DFT results

- (001) tetragonal Ag2BeSnS4 surface (I-42m, No. 121), half a plane of Ag termination above 2 S: DFT-r2SCAN surface energy σ 0.53 J m⁻²
- Mg2Ni3Ga (R-3m), (01-12) surface, no spin: DFT-r2SCAN work function 4.11 eV
- tetragonal AlAsO4 (I-4, No. 82), free carriers (electrons): r²SCAN+SOC thermopower at 300 K for a doping level of 1e+18 cm⁻³ -418 uV/K, thermopower at 300 K for a doping level of 1e+19 cm⁻³ -227 uV/K, thermopower at 300 K for a doping level of 1e+20 cm⁻³ -76 uV/K
- a-SiAlBOx (Si:Al:B = 61:27:12): r²SCAN+rVV10 (remark: a learned potential made the glass; this method failed its lab check; its conductivities tend to be low) 600 K thermal conductivity by the Allen-Feldman (AF) method 1.07 W/m-K
- monoclinic Cu2HgSiTe2Se2 (C2, No. 5), hole transport: HSE06+SOC largest ratio of power factor to scattering time at 300 K with a thermopower of at least 100 μV/K in magnitude 3.1 ×10¹⁰ W/(m K² s), largest ratio of power factor to scattering time at 600 K with a thermopower of at least 100 μV/K in magnitude 24 ×10¹⁰ W/(m K² s)
- NiPdS4 (C2/c): r²SCAN+rVV10 44 component of the elastic stiffness tensor in Voigt notation 3.7 GPa, 55 component of the elastic stiffness tensor in Voigt notation 107 GPa, 66 component of the elastic stiffness tensor in Voigt notation 10.9 GPa, 15 component of the elastic stiffness tensor in Voigt notation 22.9 GPa, 25 component of the elastic stiffness tensor in Voigt notation -0.9 GPa, 35 component of the elastic stiffness tensor in Voigt notation 9.9 GPa
- Cr3Si-type Nb3Sb: DFT-r2SCAN lattice parameter a 5.281 Å, density ρ 9.032 g/cm³, avg. NN distance r_NN 2.718 Å, shortest bond length from Nb to its first coordination sphere 2.640 Å, longest Nb–X distance (X = first-shell neighbor) 3.234 Å; vs expt.: a = 5.262 Å (A15), density = 9.126 g/cm³ (β-W)
- tetragonal Ag2CdIn2S5 (I-42d, No. 122): DFT-r2SCAN high-frequency dielectric constant ε_∞ (r2SCAN) 6.37
- film of orthorhombic molybdenum trioxide (100) on tetragonal AgLaOS (103): r²SCAN+rVV10 work of separation 0.56 J m⁻², minimum interfacial distance 2.25 Å, interface dipole 1.80 eV
- monoclinic La6As2TeSe3 (C2/m, No. 12): r²SCAN+rVV10 incompressibility 71 GPa
- orthorhombic Ca5Ga2Sb6 (Pbam, No. 55): r²SCAN+rVV10 hull distance 0.0 meV per atom, cohesive energy of the solid 3.53 eV/atom, density ρ 4.76 g/cm³, formation energy per atom including spin-orbit coupling -0.921 eV/atom; vs expt.: density = 4.7 g/cm³ (orthorhombic, from X-ray cell)
- rhombohedral Sr6Ni5O15 (R32, No. 155): r²SCAN+U F_vib(50 K) 63 meV per atom, F_vib(100 K) 61 meV per atom, F_vib(200 K) 51 meV per atom, F_vib(298 K) 33 meV per atom, F_vib(600 K) -58 meV per atom, F_vib(1000 K) -235 meV per atom
- hexagonal Sc2CoAl3 (P63/mmc, No. 194): DFT-r2SCAN C_abs/V of a small sphere in water (400–700 nm) 15 μm²/μm³, C_abs/V of a small sphere in water (700–1350 nm) 4.3 μm²/μm³
- CdAs2PbO6 (R3): DFT-PBEsol frequency of the lowest Γ-point optical mode (negative values denote imaginary frequencies) 58.48 cm⁻¹, average high-frequency dielectric constant 4.849, directionally averaged long-wavelength refractive index 2.202
- orthorhombic K3Ti(O2)2F3 (Cmcm, No. 63): DFT-r2SCAN powder SHG coefficient 0.00 pm/V, largest nonlinear optical coefficient d with fundamental and second harmonic polarised in the same direction 0.00 pm/V
- tetragonal Sc3Ge (P42/n, No. 86): DFT-r2SCAN average atomic basin volume of scandium from Bader analysis 17.8 Å3, average atomic basin volume of germanium from Bader analysis 34.2 Å3
- monoclinic Pt2SnS6 (C2/m, No. 12), temp. 600 K: r²SCAN+rVV10 median mean free path (MFP) of heat-conducting phonons 64 nm, median group velocity v_g of the heat carriers 3.0 km/s, median lifetime of heat-carrying phonons 19 ps
- fluorite PaO2: DFT-r2SCAN formation enthalpy -3.83 eV/atom
- cubic KHgCl3 (Pm-3m, No. 221): DFT-r2SCAN incompressibility 34 GPa
- GaCrCl2F (P4/mmm): r²SCAN+U magnetic moment per atom 0.00 μB/atom
- orthorhombic Co2NiGa (Cmcm, No. 63): DFT-r2SCAN d ln M/d ln V 0.68, incompressibility K 187 GPa
- La2GaGe2 (C2/m): DFT-r2SCAN elastic shear modulus 42.9 GPa, Young's modulus 106 GPa, Poisson's ratio ν 0.23, density ρ 6.47 g/cm³, incompressibility K 65.2 GPa, universal elastic anisotropy index 0.77
- monoclinic TlAgAcBr5 (C2/c, No. 15): r²SCAN+rVV10 mean Bader charge on thallium atoms 0.71 e, mean Bader charge on silver atoms 0.50 e, mean Bader charge on actinium atoms 2.17 e, mean Bader charge on bromine atoms -0.68 e
- tetragonal V2Ru3Zn (P4/mmm, No. 123): DFT-r2SCAN unscreened intraband plasma energy 3.42 eV, minimum unscreened ħω_p over polarizations 1.28 eV, lowest bulk plasmon energy 13.49 eV, solar absorptance α_s (opaque) 38 %, T_lum (film thickness 10 nm) 7 %, spectral width of the hyperbolic regime 0.11 eV